AgF4Sb [P4/mmm] by PET-MAD-S 1.6+D3(BJ) (machine-learned potential) -> conventional cell volume (Z = 1) 86.61 Å³
K2Mg(CO3)2 [Cm] by PBE0 -> cell volume 350.0 Å³, number of formula units Z 2
C2GaHf4 [Cmcm] by r2SCAN+rVV10 -> unit-cell volume (Z = 4) 436.5 Å³
AcKSe2 [R-3m] by PET-MAD-S 1.6 (machine-learned potential) -> cell volume (hexagonal axes, Z = 3) 407.6 Å³
Hf3Lu4O12 [P-1] by r2SCAN -> unit cell volume (38 atoms) 476.9 Å³
AuLa [Pnma] by r2SCAN -> unit cell volume 220.9 Å³, number of atoms in the cell 8
NaMnVO4 [P-3] by r2SCAN+U -> cell volume (Z = 2) 193.1 Å³
Ag2In2SeTe3 [C2] by HSE06 -> conventional cell volume 522.4 Å³, number of formula units Z 2, volume per atom 32.65 Å³
GeHf [Pnma] by r2SCAN+D3(BJ) -> volume of the conventional unit cell (8 atoms) 143.2 Å³, volume per atom 17.90 Å³
Ti4WCN4 [Imm2] by PBE -> cell volume 196.1 Å³, number of formula units Z 2
TiZn5Zr4 [P4/mmm] by r2SCAN -> unit-cell volume 177.3 Å³, number of formula units Z 1
fluorite-type F2Mg by LDA -> conventional cell volume 114.5 Å³, number of atoms in the cell 12